Simulation summary

- CuMnF₄ (I4/mcm): r2SCAN+rVV10 density 4.88 g/cm3, energy relative to the most stable decomposition products -15 meV per atom, atomisation energy per atom 4.25 eV/atom
- ZrSiC2 (P3m1): PET-MAD-S 1.6 (machine-learned potential) lowest zone-center optical phonon frequency (negative if imaginary) 211.3 cm⁻¹
- Ca₄SO₃ (Pm-3m): r2SCAN (remark: doubtful: it includes the strain energy of another functional's geometry) energy of mixing ΔE_mix (reference states: CaO and CaS, both in space group Fm-3m) 266.8 meV per atom
- CaNb₂O₆ (P-3): HSE06 optical dielectric constant 3.87, lowest Γ-point optical vibrational wavenumber 130 cm⁻¹, ω_max(Γ) with LO–TO splitting 820 cm⁻¹